Calculated properties

Task: estimate the AMSET without the carriers' screening of phonons (r2SCAN's bands fitted to HSE06's, with spin-orbit coupling) result for In2S3 (Fddd) (temperature: 300, bands: hse06, carriers: electrons, doping: 19).
Answer: mobility of electrons at 300 K by AMSET 22 cm²/(V s), mobility of electrons at 300 K by AMSET along the second-best axis 30 cm²/(V s), share of polar phonons in the pure crystal's scattering of electrons at 300 K 99 %, rate at which polar phonons scatter electrons in the pure crystal at 300 K 127.7 per ps, mobility with 10¹⁹ electrons per cm³ at 300 K by AMSET 19 cm²/(V s) and conductivity with 10¹⁹ electrons per cm³ at 300 K by AMSET 30 S/cm
When In2S3 (I41/amd) is measured, the electron mobility is 17.6 cm²/(V s).